{"compound": "non-crystalline Si18.9La14.8Zr4.2O49.7N12.4", "method": "r2SCAN+rVV10", "remark": "a learned potential made the glass", "harmonic phonon specific heat at 100 K [J/g·K]": 0.185, "harmonic phonon specific heat at 150 K [J/g·K]": 0.272, "harmonic phonon specific heat at 200 K [J/g·K]": 0.341, "harmonic phonon specific heat at 250 K [J/g·K]": 0.396, "harmonic phonon specific heat at 300 K [J/g·K]": 0.439, "harmonic phonon specific heat at 400 K [J/g·K]": 0.500}
{"compound": "amorphous iron-niobium-boron (67 at.% Fe, 20 at.% Nb and 13 at.% B)", "method": "r²SCAN", "remark": "a learned potential made the glass", "harmonic phonon specific heat at 500 K [J/g·K]": 0.418, "harmonic phonon specific heat at 600 K [J/g·K]": 0.423}
{"compound": "amorphous Zr67Cu28Al5", "method": "r²SCAN", "remark": "a learned potential made the glass", "harmonic phonon specific heat at 100 K [J/g·K]": 0.219, "harmonic phonon specific heat at 150 K [J/g·K]": 0.262, "harmonic phonon specific heat at 200 K [J/g·K]": 0.281, "harmonic phonon specific heat at 250 K [J/g·K]": 0.291, "harmonic phonon specific heat at 300 K [J/g·K]": 0.297, "harmonic phonon specific heat at 400 K [J/g·K]": 0.303}
{"compound": "amorphous Mo44B40N10W6", "method": "r²SCAN", "remark": "a learned potential made the glass", "harmonic phonon specific heat at 500 K [J/g·K]": 0.377, "harmonic phonon specific heat at 600 K [J/g·K]": 0.390}
{"compound": "non-crystalline Hf26.1Al8.7O65.2", "method": "r2SCAN+rVV10", "remark": "a learned potential made the glass", "harmonic phonon specific heat at 500 K [J/g·K]": 0.370, "harmonic phonon specific heat at 600 K [J/g·K]": 0.384}
{"compound": "amorphous molybdenum-nickel (65 at.% Mo and 35 at.% Ni)", "method": "r²SCAN", "remark": "a learned potential made the glass", "harmonic phonon specific heat at 100 K [J/g·K]": 0.182, "harmonic phonon specific heat at 150 K [J/g·K]": 0.235, "harmonic phonon specific heat at 200 K [J/g·K]": 0.260, "harmonic phonon specific heat at 250 K [J/g·K]": 0.274, "harmonic phonon specific heat at 300 K [J/g·K]": 0.282, "harmonic phonon specific heat at 400 K [J/g·K]": 0.290}
{"compound": "non-crystalline germanium-selenium (34 at.% Ge and 66 at.% Se)", "method": "r2SCAN+rVV10", "remark": "a learned potential made the glass", "harmonic phonon specific heat at 100 K [J/g·K]": 0.216, "harmonic phonon specific heat at 150 K [J/g·K]": 0.262, "harmonic phonon specific heat at 200 K [J/g·K]": 0.285, "harmonic phonon specific heat at 250 K [J/g·K]": 0.298, "harmonic phonon specific heat at 300 K [J/g·K]": 0.306, "harmonic phonon specific heat at 400 K [J/g·K]": 0.314}
{"compound": "non-crystalline Zr17.2Hf10.3La6.9O65.5", "method": "r2SCAN+rVV10", "remark": "a learned potential made the glass", "harmonic phonon specific heat at 500 K [J/g·K]": 0.415, "harmonic phonon specific heat at 600 K [J/g·K]": 0.428}
{"compound": "non-crystalline Zn17.7Sn8.9In6.6W5.4O61.5", "method": "r2SCAN+rVV10", "remark": "a learned potential made the glass", "harmonic phonon specific heat at 500 K [J/g·K]": 0.454, "harmonic phonon specific heat at 600 K [J/g·K]": 0.468}
{"compound": "non-crystalline La22.2Ti13Si1.9O63", "method": "r2SCAN+rVV10", "remark": "a learned potential made the glass", "harmonic phonon specific heat at 500 K [J/g·K]": 0.474, "harmonic phonon specific heat at 600 K [J/g·K]": 0.487}
{"compound": "non-crystalline Hf19.5Sc16.6O63.9", "method": "r2SCAN+rVV10", "remark": "a learned potential made the glass", "harmonic phonon specific heat at 100 K [J/g·K]": 0.140, "harmonic phonon specific heat at 150 K [J/g·K]": 0.218, "harmonic phonon specific heat at 200 K [J/g·K]": 0.280, "harmonic phonon specific heat at 250 K [J/g·K]": 0.326, "harmonic phonon specific heat at 300 K [J/g·K]": 0.359, "harmonic phonon specific heat at 400 K [J/g·K]": 0.401}
{"compound": "non-crystalline Al24.9Sr10.2Ti5.7O59.1", "method": "r2SCAN+rVV10", "remark": "a learned potential made the glass", "harmonic phonon specific heat at 100 K [J/g·K]": 0.235, "harmonic phonon specific heat at 150 K [J/g·K]": 0.365, "harmonic phonon specific heat at 200 K [J/g·K]": 0.473, "harmonic phonon specific heat at 250 K [J/g·K]": 0.558, "harmonic phonon specific heat at 300 K [J/g·K]": 0.625, "harmonic phonon specific heat at 400 K [J/g·K]": 0.715}
{"compound": "amorphous Si38B37H25 at 2.259 g/cm³", "method": "r2SCAN+rVV10", "remark": "a learned potential made the glass", "harmonic phonon specific heat at 500 K [J/g·K]": 1.22, "harmonic phonon specific heat at 600 K [J/g·K]": 1.31}
{"compound": "non-crystalline germanium-phosphorus-selenium-sulfur (39 at.% Ge, 12 at.% P, 27 at.% Se and 22 at.% S)", "method": "r2SCAN+rVV10", "remark": "a learned potential made the glass", "harmonic phonon specific heat at 100 K [J/g·K]": 0.246, "harmonic phonon specific heat at 150 K [J/g·K]": 0.310, "harmonic phonon specific heat at 200 K [J/g·K]": 0.346, "harmonic phonon specific heat at 250 K [J/g·K]": 0.366, "harmonic phonon specific heat at 300 K [J/g·K]": 0.379, "harmonic phonon specific heat at 400 K [J/g·K]": 0.393}
{"compound": "amorphous Ni56Co29Si15", "method": "r²SCAN", "remark": "a learned potential made the glass; some cells are partly ordered", "harmonic phonon specific heat at 100 K [J/g·K]": 0.238, "harmonic phonon specific heat at 150 K [J/g·K]": 0.327, "harmonic phonon specific heat at 200 K [J/g·K]": 0.375, "harmonic phonon specific heat at 250 K [J/g·K]": 0.402, "harmonic phonon specific heat at 300 K [J/g·K]": 0.418, "harmonic phonon specific heat at 400 K [J/g·K]": 0.436}
{"compound": "non-crystalline SiN:H (36 at.% Si, 29 at.% N and 35 at.% H, 2.274 g/cm3)", "method": "r2SCAN+rVV10", "remark": "a learned potential made the glass", "harmonic phonon specific heat at 500 K [J/g·K]": 1.18, "harmonic phonon specific heat at 600 K [J/g·K]": 1.28}
{"compound": "amorphous Ta55Al45 oxide", "method": "r2SCAN+rVV10", "remark": "a learned potential made the glass", "harmonic phonon specific heat at 500 K [J/g·K]": 0.452, "harmonic phonon specific heat at 600 K [J/g·K]": 0.472}
{"compound": "non-crystalline Ti12.3Zr9.7Nb6.1Si4.2O67.7", "method": "r2SCAN+rVV10", "remark": "a learned potential made the glass", "harmonic phonon specific heat at 100 K [J/g·K]": 0.206, "harmonic phonon specific heat at 150 K [J/g·K]": 0.327, "harmonic phonon specific heat at 200 K [J/g·K]": 0.423, "harmonic phonon specific heat at 250 K [J/g·K]": 0.496, "harmonic phonon specific heat at 300 K [J/g·K]": 0.551, "harmonic phonon specific heat at 400 K [J/g·K]": 0.625}
{"compound": "non-crystalline germanium-tellurium-sulfur (20 at.% Ge, 38 at.% Te and 42 at.% S)", "method": "r2SCAN+rVV10", "remark": "a learned potential made the glass; the alloy has partly unmixed", "harmonic phonon specific heat at 100 K [J/g·K]": 0.206, "harmonic phonon specific heat at 150 K [J/g·K]": 0.250, "harmonic phonon specific heat at 200 K [J/g·K]": 0.275, "harmonic phonon specific heat at 250 K [J/g·K]": 0.290, "harmonic phonon specific heat at 300 K [J/g·K]": 0.300, "harmonic phonon specific heat at 400 K [J/g·K]": 0.311}
{"compound": "non-crystalline indium-arsenic-tellurium (12 at.% In, 38 at.% As and 50 at.% Te)", "method": "r2SCAN+rVV10", "remark": "a learned potential made the glass", "harmonic phonon specific heat at 500 K [J/g·K]": 0.232, "harmonic phonon specific heat at 600 K [J/g·K]": 0.233}
{"compound": "non-crystalline In13.1Ga10.3Sn8.7Zn7.6O60.2", "method": "r2SCAN+rVV10", "remark": "a learned potential made the glass", "harmonic phonon specific heat at 500 K [J/g·K]": 0.475, "harmonic phonon specific heat at 600 K [J/g·K]": 0.490}
{"compound": "amorphous Si0.79B0.13Mg0.08O0.59N0.85", "method": "r2SCAN+rVV10", "remark": "a learned potential made the glass", "harmonic phonon specific heat at 500 K [J/g·K]": 0.997, "harmonic phonon specific heat at 600 K [J/g·K]": 1.07}
{"compound": "amorphous Fe56B24Si20", "method": "r²SCAN", "remark": "a learned potential made the glass", "harmonic phonon specific heat at 100 K [J/g·K]": 0.236, "harmonic phonon specific heat at 150 K [J/g·K]": 0.356, "harmonic phonon specific heat at 200 K [J/g·K]": 0.435, "harmonic phonon specific heat at 250 K [J/g·K]": 0.488, "harmonic phonon specific heat at 300 K [J/g·K]": 0.523, "harmonic phonon specific heat at 400 K [J/g·K]": 0.564}
{"compound": "non-crystalline SiC0.442N0.481 (2.590 g/cm3)", "method": "r2SCAN+rVV10", "remark": "a learned potential made the glass", "harmonic phonon specific heat at 500 K [J/g·K]": 0.978, "harmonic phonon specific heat at 600 K [J/g·K]": 1.04}
{"compound": "non-crystalline B20Y12.8Al7.2O60", "method": "r2SCAN+rVV10", "remark": "a learned potential made the glass", "harmonic phonon specific heat at 500 K [J/g·K]": 0.786, "harmonic phonon specific heat at 600 K [J/g·K]": 0.834}
{"compound": "amorphous Ta2O5-TiO2 (molar ratio 46:54)", "method": "r2SCAN+rVV10", "remark": "a learned potential made the glass", "harmonic phonon specific heat at 100 K [J/g·K]": 0.148, "harmonic phonon specific heat at 150 K [J/g·K]": 0.223, "harmonic phonon specific heat at 200 K [J/g·K]": 0.281, "harmonic phonon specific heat at 250 K [J/g·K]": 0.326, "harmonic phonon specific heat at 300 K [J/g·K]": 0.360, "harmonic phonon specific heat at 400 K [J/g·K]": 0.404}
{"compound": "amorphous Al50Y28Sc13La9 oxide", "method": "r2SCAN+rVV10", "remark": "a learned potential made the glass", "harmonic phonon specific heat at 100 K [J/g·K]": 0.206, "harmonic phonon specific heat at 150 K [J/g·K]": 0.326, "harmonic phonon specific heat at 200 K [J/g·K]": 0.424, "harmonic phonon specific heat at 250 K [J/g·K]": 0.499, "harmonic phonon specific heat at 300 K [J/g·K]": 0.555, "harmonic phonon specific heat at 400 K [J/g·K]": 0.630}
{"compound": "non-crystalline In18Zn16.3Sn7.5O58.2", "method": "r2SCAN+rVV10", "remark": "a learned potential made the glass", "harmonic phonon specific heat at 500 K [J/g·K]": 0.459, "harmonic phonon specific heat at 600 K [J/g·K]": 0.472}
{"compound": "non-crystalline SiCN:H (51 at.% Si, 28 at.% C, 15 at.% N and 6 at.% H, 2.191 g/cm3)", "method": "r2SCAN+rVV10", "remark": "a learned potential made the glass", "harmonic phonon specific heat at 500 K [J/g·K]": 1.01, "harmonic phonon specific heat at 600 K [J/g·K]": 1.07}
{"compound": "non-crystalline Sn10.5In10.1Zr9Ga6.5O63.9", "method": "r2SCAN+rVV10", "remark": "a learned potential made the glass", "harmonic phonon specific heat at 100 K [J/g·K]": 0.169, "harmonic phonon specific heat at 150 K [J/g·K]": 0.254, "harmonic phonon specific heat at 200 K [J/g·K]": 0.320, "harmonic phonon specific heat at 250 K [J/g·K]": 0.369, "harmonic phonon specific heat at 300 K [J/g·K]": 0.405, "harmonic phonon specific heat at 400 K [J/g·K]": 0.450}
{"compound": "amorphous copper-lanthanum (51 at.% Cu and 49 at.% La)", "method": "r²SCAN", "remark": "a learned potential made the glass", "harmonic phonon specific heat at 500 K [J/g·K]": 0.246, "harmonic phonon specific heat at 600 K [J/g·K]": 0.247}
{"compound": "non-crystalline Zn27.9Ga9.7Si6.6O55.8", "method": "r2SCAN+rVV10", "remark": "a learned potential made the glass", "harmonic phonon specific heat at 100 K [J/g·K]": 0.238, "harmonic phonon specific heat at 150 K [J/g·K]": 0.339, "harmonic phonon specific heat at 200 K [J/g·K]": 0.417, "harmonic phonon specific heat at 250 K [J/g·K]": 0.476, "harmonic phonon specific heat at 300 K [J/g·K]": 0.521, "harmonic phonon specific heat at 400 K [J/g·K]": 0.580}